First-principles data

Task: estimate the r²SCAN result for CaNa₃Si₈ (space group P3̄m1, trigonal).
Answer: polarization contrast in reflectance at 633 nm 12 points and CIELAB a* − b* 6.0

Q: What does r²SCAN give for NdSr₃O₄ (space group Pm3̄m, cubic)?
A: The polarization contrast in reflectance at 633 nm is 0 points, the imaginary part of the interband dielectric function averaged over 800–2500 nm is 0.3, the average 700–1350 nm optical absorption per particle volume for a small spherical nanoparticle in water is 42.0 μm² per μm³ and the average 400–700 nm optical absorption per particle volume for a small spherical nanoparticle in water is 11.1 μm² per μm³.

Q: What does r²SCAN give for rock-salt ThN (space group Fm3̄m, cubic)?
A: The polarization contrast in reflectance at 633 nm is 0 points.

Task: estimate the r²SCAN result for Sc3TeSe3 (space group I4132).
Answer: polarization contrast in reflectance at 633 nm 0 points, imaginary part of the interband dielectric function averaged over 800–2500 nm 1.7, average 700–1350 nm optical absorption per particle volume for a small spherical nanoparticle in water 4.2 μm² per μm³ and average 400–700 nm optical absorption per particle volume for a small spherical nanoparticle in water 7.7 μm² per μm³